At the DD-r²SCANH with spin-orbit coupling level, Li2YReO6 [R3, No. 146] shows an E_g^dir − E_g (DD-r2SCANH) of 0.14 eV. According to DD-r²SCANH with spin-orbit coupling, potassium calcium triiodide (KCaI3) [Cmcm, No. 63] has an E_g^dir − E_g (DD-r2SCANH) of 0.15 eV. At the DD-r²SCANH with spin-orbit coupling level, IrSbTe [P2_13, No. 198] shows an E_g^dir − E_g (DD-r2SCANH) of 0.33 eV. At the DD-r²SCANH with spin-orbit coupling level, PbBiO(PO4) [P-1, No. 2] shows an E_g^dir − E_g (DD-r2SCANH) of 0.10 eV. According to DD-r²SCANH with spin-orbit coupling, caesium auride oxide (Cs3AuO) [P6_3/mmc, No. 194] has an E_g^dir − E_g (DD-r2SCANH) of 0.00 eV. According to DD-r²SCANH with spin-orbit coupling, fergusonite yttrium orthoniobate [C2/c, No. 15] has an E_g^dir − E_g (DD-r2SCANH) of 0.16 eV. According to DD-r²SCANH with spin-orbit coupling, Sr2MgPoO6 [P2_1/c, No. 14] has an E_g^dir − E_g (DD-r2SCANH) of 0.05 eV. At the DD-r²SCANH with spin-orbit coupling level, TlH2SCl [Pmma] shows an E_g^dir − E_g (DD-r2SCANH) of 0.00 eV. At the DD-r²SCANH with spin-orbit coupling level, SrGa2Br6 [Pnma, No. 62] shows an E_g^dir − E_g (DD-r2SCANH) of 0.00 eV. At the DD-r²SCANH with spin-orbit coupling level, NaIrPbH6 [F-43m, No. 216] shows an E_g^dir − E_g (DD-r2SCANH) of 0.03 eV. According to DD-r²SCANH with spin-orbit coupling, Ba2LuTaO6 [Fm-3m] has an E_g^dir − E_g (DD-r2SCANH) of 0.00 eV. According to DD-r²SCANH with spin-orbit coupling, Li3TeF [Pm-3m, No. 221] has an E_g^dir − E_g (DD-r2SCANH) of 0.00 eV. According to DD-r²SCANH with spin-orbit coupling, thallium monofluoride (TlF) [Fm-3m, No. 225] has an E_g^dir − E_g (DD-r2SCANH) of 0.00 eV. According to DD-r²SCANH with spin-orbit coupling, wurtzite-stannite copper cadmium germanium sulfide [Pmn2_1, No. 31] has an E_g^dir − E_g (DD-r2SCANH) of 0.00 eV. According to DD-r²SCANH with spin-orbit coupling, K3UO2F5 [I4_1/a, No. 88] has an E_g^dir − E_g (DD-r2SCANH) of 0.00 eV. According to DD-r²SCANH with spin-orbit coupling, ZnInPS [Pmn2_1, No. 31] has an E_g^dir − E_g (DD-r2SCANH) of 0.00 eV. According to DD-r²SCANH with spin-orbit coupling, orthorhombic bismuth sulphide has an E_g^dir − E_g (DD-r2SCANH) of 0.02 eV. According to DD-r²SCANH, lithium borofluoride (LiBF4) [Cc, No. 9] has an E_g^dir − E_g (DD-r2SCANH) of 0.00 eV. According to DD-r²SCANH with spin-orbit coupling, RuIn3 [P4_2/mnm, No. 136] has an E_g^dir − E_g (DD-r2SCANH) of 0.43 eV. According to DD-r²SCANH with spin-orbit coupling, rubidium hexafluoroniobate(V) (RbNbF6) [Fm-3m, No. 225] has an E_g^dir − E_g (DD-r2SCANH) of 0.00 eV. At the DD-r²SCANH with spin-orbit coupling level, RhOF [Pmn2_1, No. 31] shows an E_g^dir − E_g (DD-r2SCANH) of 0.09 eV. According to DD-r²SCANH with spin-orbit coupling, Zn(OH)I [Cc, No. 9] has an E_g^dir − E_g (DD-r2SCANH) of 0.03 eV. According to DD-r²SCANH with spin-orbit coupling, Rb2LiYBr6 elpasolite has an E_g^dir − E_g (DD-r2SCANH) of 0.00 eV. According to DD-r²SCANH with spin-orbit coupling, Cd2SbI [P-4m2] has an E_g^dir − E_g (DD-r2SCANH) of 0.00 eV.